DFT results

Within DFT (r2SCAN), Os2VGa (I4/mmm) is found to have a net moment per formula unit of 0.00 μB. the rubidium silver palladium chloride Rb2AgPdCl5 (Cmmm, No. 65) was studied in hybrid DFT (HSE06), where its net magnetic moment equals 0.00 μB per formula unit. the indium tantalum oxide InTaO3 (R-3, No. 148) was studied in DFT (r2SCAN), where its net magnetic moment equals 0.00 μB/formula unit. Within r²SCAN+U, the silver chromium molybdenum oxide AgCrMo2O8 (P-3m1, No. 164) is found to have a total magnetic moment of 0.00 μB per formula unit. intermetallic NbMnFeGa (P-43m, No. 215) was studied in hybrid DFT (HSE06) (remark: another spin order may be lower), where its total spin moment equals 5.13 μB/formula unit. Within vdW-DF-cx, the lithium palladium chloride Li2PdCl6 (C2/m, No. 12) is found to have a magnetic moment of 0.00 μB/formula unit. Within DFT (r2SCAN), LiLaSiO4 (Pna21) is found to have a net moment of 0.00 μB/formula unit. the lanthanum rhodium telluride La4RhTe3 (Pm-3m, No. 221) was studied in r²SCAN+rVV10, where its net moment m per formula unit equals 0.00 μ_B. Co3Se2S (Cmme, No. 67) was studied in DFT (r2SCAN) (remark: the magnetic order is undecided), where its net magnetic moment equals 0.00 μB/formula unit. intermetallic CaFe2Ga6Al3 (P6/mmm, No. 191) was studied in DFT (PBE), where its total spin moment equals 0.00 μB per formula unit. Within DFT (PBEsol), Na7InS3 (I4/mmm) is found to have a total magnetic moment of 0.00 μB per formula unit. Within r²SCAN+U, cubic perovskite strontium cobaltate is found to have a total spin moment of 2.92 μB/formula unit. Within DFT (r2SCAN), the erbium hafnium zinc silicide ErHfZnSi2 (Pmmn, No. 59) (remark: 4f moments left out) is found to have a total spin moment of 0.00 μB/formula unit. Ba3(AsO4)2 (R-3m) was studied in DFT (r2SCAN), where its net moment equals 0.00 μB/formula unit. TeCl2F2 (P-3) was studied in r²SCAN+D4, where its total magnetic moment equals 0.00 μB/formula unit. Within DFT (r2SCAN), Li2BeO2 (Iba2) is found to have a total magnetic moment per formula unit of 0.00 μB. Within HSE06+D3, the indium aluminum arsenide InAlAs2 (R3m, No. 160) is found to have a magnetic moment of 0.00 μB/formula unit. the samarium tungsten nitride SmWN3 (Pna2_1, No. 33) was studied in hybrid DFT (HSE06) (remark: 4f moments left out), where its magnetic moment equals 0.00 μB/formula unit. Rb2WNF5 (I4mm, No. 107) was studied in DFT (r2SCAN), where its total spin moment per formula unit equals 0.00 μB. Within DFT (r2SCAN), intermetallic TiRh6Ir3 (C2/m, No. 12) is found to have a net magnetic moment of 0.00 μB per formula unit. Within DFT (r2SCAN), CoNiCu2 (R3m) is found to have a total magnetic moment of 2.47 μB/formula unit. Within DFT (r2SCAN), CoAuAg2 (R3m) (remark: another spin order may be lower) is found to have a total spin moment of 2.03 μB per formula unit. Within r²SCAN+D4, AsF3 (R3c) is found to have a net moment m per formula unit of 0.00 μ_B. intermetallic FePd4Ni4 (C2/m, No. 12) was studied in DFT (r2SCAN) (remark: another spin order may be lower), where its magnetic moment equals 7.91 μB per formula unit. the potassium sodium magnesium hydride KNaMg2H6 (Fm-3m, No. 225) was studied in DFT (r2SCAN), where its net moment equals 0.00 μB/formula unit. Mg4Fe8(PO4)(SO4)7F8 (P1, No. 1) was studied in r²SCAN+U (remark: the magnetic order is undecided), where its total spin moment per formula unit equals 1.00 μB. Within r²SCAN+rVV10, the rubidium zinc oxide Rb2Zn6O7 (Pnnm, No. 58) is found to have a magnetic moment of 0.00 μB/formula unit. Within DFT (PBE), Cr2PI (Pmn2_1, No. 31) is found to have a magnetic moment of 0.00 μB per formula unit. SnGeTe2 (Cc, No. 9) was studied in DFT (r2SCAN), where its net magnetic moment equals 0.00 μB per formula unit. Within DFT (r2SCAN), intermetallic PmCu3 (P6_3/mmc, No. 194) (remark: 4f moments left out) is found to have a net magnetic moment of 0.00 μB per formula unit. Within r²SCAN+U, the barium strontium cobalt oxide BaSrCo2O5 (Pmmm, No. 47) is found to have a magnetic moment of 0.00 μB/formula unit. Within DFT (PBEsol), NiSi2AsP2 (Imm2) is found to have a magnetic moment of 0.00 μB/formula unit.